Simulation summary

r2SCAN meta-GGA gives TiNiGe (P4/nmm) a cell volume V (Z = 2) of 83.54 Å³. r2SCAN meta-GGA gives foordite (SnNb2O6) a cell volume V of 469.0 Å³ and a number of formula units Z of 4. PET-OMat-S (machine-learned potential) gives WTi5Sb2 (P-4m2, #115) a cell volume V of 139.1 Å³ and a number of formula units Z of 1. r2SCAN meta-GGA gives cubic lithium bismuthide (Fm-3m, #225) a cell volume V (16 atoms) of 298.4 Å³.